First-principles data

Compound & Space group & Functional & Result \\
\hline
SrScGa$_4$ & P6/mmm & r2SCAN & mean Bader basin volume (Sr) 20.9 Å³; mean Bader basin volume (Sc) 12.7 Å³; mean Bader basin volume (Ga) 24.4 Å³ \\
Ni4Ge3Te & Pmm2 & r2SCAN & mean Bader basin volume (Ni) 12.1 Å³; mean Bader basin volume (Ge) 16.1 Å³; mean Bader basin volume (Te) 21.4 Å³ \\
La2MgPt4Sb3 & P-4m2 & r2SCAN & mean Bader basin volume (La) 22.8 Å³; mean Bader basin volume (Mg) 6.3 Å³; mean Bader basin volume (Pt) 26.4 Å³; mean Bader basin volume (Sb) 21.9 Å³ \\
NH$_4$Te$_2$ & I-42m & r2SCAN+rVV10 & mean Bader basin volume (N) 15.9 Å³; mean Bader basin volume (H) 3.5 Å³; mean Bader basin volume (Te) 40.7 Å³ \\
Cu2MnCr3Se8 & R-3m & r2SCAN & mean Bader basin volume (Cu) 14.9 Å³; mean Bader basin volume (Mn) 10.7 Å³; mean Bader basin volume (Cr) 10.5 Å³; mean Bader basin volume (Se) 26.0 Å³ \\
KMnCl$_2$F & P4/mmm & r2SCAN+U & mean Bader basin volume (K) 21.1 Å³; mean Bader basin volume (Mn) 10.8 Å³; mean Bader basin volume (Cl) 30.1 Å³; mean Bader basin volume (F) 16.3 Å³ \\
La$_2$FeGa$_2$Ge$_4$ & I4/mmm & r2SCAN & mean Bader basin volume (La) 21.6 Å³; mean Bader basin volume (Fe) 14.1 Å³; mean Bader basin volume (Ga) 18.8 Å³; mean Bader basin volume (Ge) 21.6 Å³ \\
MgAg4Zn4 & I4/mmm & r2SCAN & mean Bader basin volume (Mg) 5.8 Å³; mean Bader basin volume (Ag) 19.6 Å³; mean Bader basin volume (Zn) 14.8 Å³ \\
Sc$_3$CoAl$_5$ & Amm2 & r2SCAN & mean Bader basin volume (Sc) 12.3 Å³; mean Bader basin volume (Co) 29.5 Å³; mean Bader basin volume (Al) 18.4 Å³ \\
C$_{14}$H$_6$Br$_2$S$_4$ & P2$_1$/c & r2SCAN+rVV10 & mean Bader basin volume (C) 10.6 Å³; mean Bader basin volume (H) 6.6 Å³; mean Bader basin volume (S) 23.4 Å³; mean Bader basin volume (Br) 33.0 Å³ \\
CaAgGa$_2$Al & I-4m2 & r2SCAN & mean Bader basin volume (Ca) 14.6 Å³; mean Bader basin volume (Ag) 23.0 Å³; mean Bader basin volume (Ga) 24.4 Å³; mean Bader basin volume (Al) 12.9 Å³ \\
NpI$_2$Cl$_3$ & Imm2 & r2SCAN+rVV10 & mean Bader basin volume (Np) 18.6 Å³; mean Bader basin volume (I) 51.1 Å³; mean Bader basin volume (Cl) 34.2 Å³ \\
La$_2$YCu$_2$ & P4/mbm & r2SCAN & mean Bader basin volume (La) 26.2 Å³; mean Bader basin volume (Y) 25.6 Å³; mean Bader basin volume (Cu) 26.1 Å³ \\
BiCuRuO$_5$ & C2/c & r2SCAN+U & mean Bader basin volume (Bi) 19.0 Å³; mean Bader basin volume (Cu) 12.3 Å³; mean Bader basin volume (Ru) 10.1 Å³; mean Bader basin volume (O) 12.9 Å³ \\
Sc2Rh2Ga3Ge & Cm & r2SCAN & mean Bader basin volume (Sc) 11.3 Å³; mean Bader basin volume (Rh) 20.8 Å³; mean Bader basin volume (Ga) 16.4 Å³; mean Bader basin volume (Ge) 18.2 Å³ \\
U$_2$PS & R-3m & r2SCAN & mean Bader basin volume (U) 21.3 Å³; mean Bader basin volume (P) 24.7 Å³; mean Bader basin volume (S) 22.7 Å³ \\
Ca$_5$Pd$_2$Au & I4/mcm & r2SCAN & mean Bader basin volume (Ca) 16.6 Å³; mean Bader basin volume (Pd) 36.9 Å³; mean Bader basin volume (Au) 54.0 Å³ \\
MnFeCo$_{14}$ & Cmmm & r2SCAN & mean Bader basin volume (Mn) 10.4 Å³; mean Bader basin volume (Fe) 10.8 Å³; mean Bader basin volume (Co) 11.2 Å³ \\
La$_2$Ir$_2$Sn & Immm & r2SCAN & mean Bader basin volume (La) 21.6 Å³; mean Bader basin volume (Ir) 25.3 Å³; mean Bader basin volume (Sn) 25.0 Å³ \\
gold(I) chloride & P4$_2$/ncm & r2SCAN+rVV10 & mean Bader basin volume (Au) 23.1 Å³; mean Bader basin volume (Cl) 25.4 Å³ \\
Sr$_3$Fe$_2$RhO$_9$ & P4/mmm & r2SCAN+U & mean Bader basin volume (Sr) 15.4 Å³; mean Bader basin volume (Fe) 6.8 Å³; mean Bader basin volume (Rh) 10.0 Å³; mean Bader basin volume (O) 11.8 Å³ \\
Y3Ir2Si3 & Cmcm & r2SCAN & mean Bader basin volume (Y) 15.2 Å³; mean Bader basin volume (Ir) 24.9 Å³; mean Bader basin volume (Si) 18.9 Å³ \\
YPtAl$_4$ & Cmcm & r2SCAN & mean Bader basin volume (Y) 16.1 Å³; mean Bader basin volume (Pt) 36.1 Å³; mean Bader basin volume (Al) 14.5 Å³ \\
Ba3Al2N4 & C2/c & r2SCAN & mean Bader basin volume (Ba) 24.3 Å³; mean Bader basin volume (Al) 4.1 Å³; mean Bader basin volume (N) 19.1 Å³ \\
ordered W$_{0.5}$Mo$_{0.5}$Se$_{0.5}$S$_{1.5}$ & P-6m2 & r2SCAN+rVV10 & mean Bader basin volume (W) 12.8 Å³; mean Bader basin volume (Mo) 12.9 Å³; mean Bader basin volume (Se) 22.9 Å³; mean Bader basin volume (S) 21.2 Å³ \\
V$_4$C$_3$ & Cmmm & r2SCAN & mean Bader basin volume (V) 9.3 Å³; mean Bader basin volume (C) 10.6 Å³ \\
Ti3Tc2Ag & P4/mmm & r2SCAN & mean Bader basin volume (Ti) 10.2 Å³; mean Bader basin volume (Tc) 20.7 Å³; mean Bader basin volume (Ag) 21.9 Å³ \\
ordered BaMg$_{0.5}$Zn$_{1.5}$Ag$_2$ & P-4m2 & r2SCAN & mean Bader basin volume (Ba) 27.8 Å³; mean Bader basin volume (Mg) 9.9 Å³; mean Bader basin volume (Ag) 28.5 Å³; mean Bader basin volume (Zn) 20.2 Å³ \\
Ti$_5$CuZn$_2$ & I4/mmm & r2SCAN & mean Bader basin volume (Ti) 13.3 Å³; mean Bader basin volume (Cu) 21.2 Å³; mean Bader basin volume (Zn) 18.4 Å³ \\
ordered Hf$_{0.25}$Zr$_{0.75}$As$_{0.5}$P$_{0.5}$ & P3m1 & r2SCAN & mean Bader basin volume (Hf) 13.7 Å³; mean Bader basin volume (Zr) 14.0 Å³; mean Bader basin volume (As) 26.1 Å³; mean Bader basin volume (P) 23.2 Å³ \\
ordered ZrSb$_{0.5}$As$_{0.25}$P$_{0.25}$ & P-3m1 & r2SCAN & mean Bader basin volume (Zr) 15.0 Å³; mean Bader basin volume (Sb) 32.1 Å³; mean Bader basin volume (As) 26.1 Å³; mean Bader basin volume (P) 24.4 Å³ \\
Sr$_2$CePtO$_6$ & C2/m & r2SCAN & mean Bader basin volume (Sr) 16.9 Å³; mean Bader basin volume (Ce) 15.0 Å³; mean Bader basin volume (Pt) 12.2 Å³; mean Bader basin volume (O) 13.4 Å³ \\